DFT results

compound & space group & system & experiment & theory & remark & result \\
\hline
monoclinic actinium mercury plutonium oxide Ac2HgPuO8 & P2/m, No. 10 & - & - & r2SCAN & - & field gradient Vzz (Ac) -32.6 ×10²¹ V/m²; field gradient's asymmetry (Ac) 0.38 \\
MnFe8 & I4/mmm & (110) surface, 5.9 Å film & - & MEAM (force field) & - & surface energy 2.3 J/m2 \\
HfBi & P4/nmm & (001) surface & - & r²SCAN+rVV10 & - & surface energy 0.3 J/m2 \\
PbPaVO5 & C2/c & - & - & r2SCAN & - & sizes of spin moments (with spin-orbit coupling, V) 1.36 μB; net spin moment (with spin-orbit coupling) 1.97 μB per formula unit \\
amorphous silicon-boron-carbon-hydrogen (30 at.% Si, 42 at.% B, 21 at.% C and 7 at.% H, density 2.500 g/cm³) & - & - & - & r²SCAN+rVV10 & a learned potential made the glass & pressure -1.6 GPa \\
trigonal Sc3Rh2Ir intermetallic & P-3m1, No. 164 & - & - & r2SCAN & - & volume 17 Å³/atom \\
LiAg3Pt2O6 & C2/m & - & - & HSE06 & - & formation energy -0.6 eV/atom \\
MnSO4 & F-43m & - & - & r²SCAN+U shifted to the HSE06 gap & - & refractive index at long wavelengths 1.41; electronic permittivity 2.00; refractive index at 589 nm 1.42; Abbe number 56; onset of direct absorption at 1 per μm 6.35 eV; calculated onset above band gap 0.38 eV \\
wurtzite gallium(III) phosphide & - & at 2 GPa & GaP (cubic, F-43m) at ambient pressure: static permittivity = 11.1 & PBEsol+D4 & - & static dielectric constant 12 \\
C8H8ClNO6 & P-1 & at 6 GPa & - & HSE06+D3 & - & electron effective mass 1.95 m_e \\
La2PdPt3In2 & P3m1 & - & - & r2SCAN & - & interband ε2 (0.5 eV) 94; interband ε2 (0.75 eV) 46; interband ε2 (1 eV) 30; interband ε2 (1.25 eV) 20; interband ε2 (1.5 eV) 14; interband ε2 (2 eV) 9.2 \\
tetragonal iron gallium telluride FeGa2Te4 & P-42m, No. 111 & - & - & TM & not the ground state & density of states within about 0.2 eV of the Fermi level 0.121 states/eV per atom; spin polarisation near the Fermi level 17.44 %; largest spin moment on one atom 3.204 μB \\
rhombohedral Ge3Si11 & R3m, No. 160 & +2.4% uniaxial strain along [1-100] & - & PET-OMat-S (machine-learned potential) & - & lowest optical phonon at the zone centre (negative if imaginary) 53.16 cm⁻¹ \\
Ru2AuAl3 & Cmmm & - & - & PET-OMAD-S (machine-learned potential) & - & lowest optical phonon at the zone centre (negative if imaginary) 111.1 cm⁻¹ \\
monoclinic bismuth tin fluoride BiSnF5 & C2/c, No. 15 & - & - & r2SCAN & - & nearest neighbours (Sn–F) 2.11 Å; nearest neighbours (Bi–F) 2.24 Å \\
SrAg9Bi2 & R-3m & - & - & r2SCAN & - & field gradient Vzz (Sr) 2.10 ×10²¹ V/m²; field gradient's asymmetry (Sr) 0.00; quadrupole coupling size (Sr) 15.5 MHz; highest NQR line (Sr) 2.58 MHz; field gradient Vzz (Bi) -24.6 ×10²¹ V/m²; field gradient's asymmetry (Bi) 0.00 \\
thortveitite-type Ca2As2O7 & C2/m & holes & - & HSE06 + SOC & - & Seebeck coefficient at 900 K (doping 1e+18 per cm³) 841 μV/K; Seebeck coefficient at 900 K (doping 1e+19 per cm³) 642 μV/K; Seebeck coefficient at 900 K (doping 1e+20 per cm³) 444 μV/K; Seebeck coefficient at 900 K (doping 1e+21 per cm³) 247 μV/K \\
CeSb & Fm-3m & (100) surface, ending in CeSb over CeSb & - & r²SCAN+rVV10 & - & surface energy 0.7 J/m2 \\
trigonal Al6As5Sb & P3m1, No. 156 & - & - & GFN1-xTB (tight binding) & without LO-TO splitting & highest zone-center phonon 411 cm-1 \\
hexagonal scandium iridium silicide ScIr6Si4 & P-6m2, No. 187 & - & - & r2SCAN & - & colour CIELAB (L*) 76; colour CIELAB (a*) 1; colour CIELAB (b*) 5; colour CIELAB (C*) 5 \\
rhombohedral BeCd3TeS3 & R3m, No. 160 & on the lattice of BeHg3TeS3 & - & HSE06 & - & calculated smallest direct gap 2.004 eV \\
monoclinic Pd2Pt3Ga2 intermetallic & C2/m, No. 12 & - & - & r2SCAN & - & colour CIELAB (L*) 82; colour CIELAB (a*) 0.00; colour CIELAB (b*) 4; colour CIELAB (C*) 4 \\
tetragonal V4W intermetallic & I4/m, No. 87 & - & - & WC & - & density of states within about 0.2 eV of the Fermi level 1.401 states/eV per atom \\
monoclinic silver palladium fluoride Ag2PdF8 & C2/m, No. 12 & - & - & r²SCAN shifted to the HSE06 gap & - & calculated onset above band gap 0.34 eV; onset of direct absorption at 10 per μm 2.49 eV; direct absorption at 589 nm 0.00 per μm; efficiency of an ideal solar cell 0.5 μm thick by direct absorption 11.5 % \\
monoclinic hafnium zirconium sulfide HfZrS4 & C2/c, No. 15 & 2D slab, 2 layers & - & PET-OMAD-S+D3(BJ) (machine-learned potential) & - & cleavage energy 0.7 J/m2 \\
TiPtCu & P4/nmm & - & - & PBEsol & without LO-TO splitting & highest zone-center phonon 287 cm-1 \\
quartz-type germania & - & vacancy-Hf pair (V_Ge–Hf_Ge) & - & r2SCAN & - & transition level above valence band (0/-1) 2.04 eV \\
Tl2SiSe3 & P-1 & holes & - & HSE06 + SOC & - & Seebeck coefficient at 900 K (doping 1e+18 per cm³) 694 μV/K; Seebeck coefficient at 900 K (doping 1e+19 per cm³) 496 μV/K; Seebeck coefficient at 900 K (doping 1e+20 per cm³) 300 μV/K; Seebeck coefficient at 900 K (doping 1e+21 per cm³) 123 μV/K \\
orthorhombic barium strontium manganese selenide BaSrMnSe3 & Pnma, No. 62 & - & - & r²SCAN+rVV10 & - & mean Bader basin volume (Ba) 27.5 Å³; mean Bader basin volume (Sr) 19.7 Å³; mean Bader basin volume (Mn) 14.4 Å³; mean Bader basin volume (Se) 36.4 Å³ \\
SrY2Sn2 & P4/mbm & - & - & r2SCAN & - & states at Fermi level with spin-orbit coupling 0.55 per eV per atom \\
monoclinic KRbAuBr3F & Pm, No. 6 & - & - & PBEsol & - & lowest optical phonon at the zone centre (negative if imaginary) 46.71 cm⁻¹ \\
tetragonal calcium zinc germanide CaZn2Ge2 & I4/mmm, No. 139 & - & - & r2SCAN & - & formation energy -0.4 eV/atom \\